Simulation summary

Cd3(AsO4)2 (cadmium orthoarsenate) (space group P-1) by DFT-r2SCAN => electron density-of-states effective mass 0.30 m0, 300 K effective density of conduction-band states NC 4.1e+18 cm^-3, energy separation to the next conduction band 3.70 eV, hole mass 3.3 m0, hole density-of-states effective mass 5.5 m0, 300 K effective density of valence-band states NV 3.2e+20 cm^-3
HfZrTiIn (space group P4/nmm) by DFT-r2SCAN => ⟨V_Bader⟩(Hf) 20.9 Å^3, ⟨V_Bader⟩(Zr) 19.6 Å^3, ⟨V_Bader⟩(Ti) 16.1 Å^3, ⟨V_Bader⟩(In) 27.2 Å^3
CuC10N2H6I4Br2 (space group P-1) by r2SCAN+rVV10 => stiffness coefficient c44 6.6 GPa, stiffness coefficient c55 9.3 GPa, stiffness coefficient c66 5.8 GPa, stiffness coefficient c14 -0.3 GPa, stiffness coefficient c15 -7.6 GPa, stiffness coefficient c16 -4.1 GPa
low-temperature germanium disulphide (space group Fdd2), electron carriers by r2SCAN + spin-orbit coupling => Seebeck coefficient S at T = 300 K and doping concentration 1e+18 cm⁻³ -633 uV/K, Seebeck coefficient S at T = 300 K and doping concentration 1e+19 cm⁻³ -435 uV/K, Seebeck coefficient S at T = 300 K and doping concentration 1e+20 cm⁻³ -238 uV/K, Seebeck coefficient S at T = 300 K and doping concentration 1e+21 cm⁻³ -61 uV/K